First-principles data

Bi2O2(SO4) (C2/c), N substitutional on O (NO), 8f site at (0.09, 0.36, 0.78) by r²SCAN with HSE06 band edges (remark: further charges may be stable) → 300 K emission peak width (FWHM) for capture of a CBM electron by the 0 charge state 0.72 eV
NaDySe2 (R-3m), Se-site vacancy (VSe) by r²SCAN+rVV10 with HSE06 band edges (remark: further charges may be stable) → emission linewidth at 300 K for hole capture by the +1 charge state 0.41 eV
Sr2Ge3O8 (C2/m), O-site vacancy (VO), on the 8j site with fractional coordinates 0.09, 0.22, 0.88 by r²SCAN with HSE06 band edges (remark: further charges may be stable) → emission linewidth at 300 K for hole capture by the 0 charge state 0.69 eV
In4AsP3 (Amm2), O on P's site, site 4d at 0 0.25 0.62 by r²SCAN+rVV10 with HSE06 band edges → emission linewidth at 300 K for hole capture by the 0 charge state 0.20 eV
SrAs2O6 (P-31m), Ni substitutional on As (NiAs) by r²SCAN with HSE06 band edges → 300 K emission peak width (FWHM) for capture of a CBM electron by the 0 charge state 0.59 eV
CsAsSe2 (Pbca), Br on Se's site, site 8c at 0.14 0.03 0.42 by r²SCAN+rVV10 with HSE06 band edges → 300 K emission peak width (FWHM) for capture of a CBM electron by the +1 charge state 0.47 eV
Lu2Ge2O7 (P-1), Co substitutional on Lu (CoLu), on the 2i (0.23, 0.45, 0.24) site by r²SCAN with HSE06 band edges (remark: further charges may be stable) → 300 K emission peak width (FWHM) for capture of a CBM electron by the 0 charge state 0.66 eV
BiPO4 (P21/m), Bi-site vacancy (VBi) by r²SCAN with HSE06 band edges → 300 K emission peak width (FWHM) for capture of a CBM electron by the -2 charge state 0.77 eV
tetragonal SrWO4, Sr interstitial (Sr_i) by r²SCAN with HSE06 band edges (remark: further charges may be stable) → emission linewidth at 300 K for hole capture by the +1 charge state 0.74 eV
RTP (RbTiO(PO4)), Ta substitutional on Ti (TaTi), Wyckoff site 4a, x = 0.13, y = 0.5, z = 0.57 by r²SCAN with HSE06 band edges (remark: further charges may be stable; Its formation energy is below zero at every Fermi level, so either the crystal takes up this defect in bulk, or a competing phase that would limit it isn't listed) → emission linewidth at 300 K for hole capture by the 0 charge state 0.74 eV
CaB4O7 (Pmn21), Be on B's site, site 4b at 0.25 0.82 0.02 by r²SCAN with HSE06 band edges (remark: further charges may be stable) → 300 K emission peak width (FWHM) for capture of a CBM electron by the 0 charge state 0.94 eV
Pb2ZrTiO6 (R3m), W substitutional on Pb (WPb), Wyckoff site 3a, x = 0, y = 0, z = 0.5 by DD-RSH-CAM → emission linewidth at 300 K for hole capture by the +3 charge state 0.71 eV
YAB (YAl3(BO3)4) (R32), N on O's site, site 9e at 0.41 0 0.5 by r²SCAN with HSE06 band edges (remark: further charges may be stable) → 300 K emission peak width (FWHM) for capture of a CBM electron by the 0 charge state 0.93 eV
Sr2YAg5S6 (C2/m), F substitutional on S (FS), on the 4i (0.4, 0, 0.27) site by r²SCAN with HSE06 band edges → 300 K emission peak width (FWHM) for capture of a CBM electron by the 0 charge state 0.35 eV
BaSc2Si3O10 (P21/m), N substitutional on O (NO), 4f position, fractional coordinates 0.46, 0.14, 0.17 by r²SCAN with HSE06 band edges (remark: further charges may be stable) → 300 K emission peak width (FWHM) for capture of a CBM electron by the 0 charge state 0.82 eV
zircon (ZrSiO4), Al substitutional on Si (AlSi) by DFT-HSE06 (remark: further charges may be stable) → 300 K emission peak width (FWHM) for capture of a CBM electron by the 0 charge state 0.75 eV
perovskite LaYO3, Zr substitutional on Y (ZrY) by r²SCAN with HSE06 band edges (remark: further charges may be stable) → emission linewidth at 300 K for hole capture by the 0 charge state 0.63 eV
Ag2MgSiS4 (I-4), Dy incorporated on the Ag sublattice, Wyckoff position 2c at (0, 0.5, 0.25) by r²SCAN with HSE06 band edges (remark: further charges may be stable) → emission linewidth at 300 K for hole capture by the +1 charge state 0.26 eV
K3B6O10Br (R3m), Se on Br's site by r²SCAN with HSE06 band edges → emission linewidth at 300 K for hole capture by the -1 charge state 0.53 eV
Sr2ScSbO6 (P21/c), Co substitutional on Sc (CoSc) by r²SCAN with HSE06 band edges (remark: further charges may be stable) → 300 K emission peak width (FWHM) for capture of a CBM electron by the 0 charge state 0.59 eV
Ba2SrO3 (Immm), Sr vacancy by r²SCAN with HSE06 band edges (remark: further charges may be stable) → 300 K emission peak width (FWHM) for capture of a CBM electron by the -1 charge state 0.43 eV
orthorhombic LaScO3, La on the Sc site (LaSc) by r²SCAN with HSE06 band edges → 300 K emission peak width (FWHM) for capture of a CBM electron by the +1 charge state 0.66 eV
Zn4P6ON12 (I-43m), N on O's site by r²SCAN with HSE06 band edges (remark: further charges may be stable) → 300 K emission peak width (FWHM) for capture of a CBM electron by the 0 charge state 0.54 eV
Y6MoO12 (R-3), Nb substitutional on Mo (NbMo) by r²SCAN with HSE06 band edges → 300 K emission peak width (FWHM) for capture of a CBM electron by the 0 charge state 0.67 eV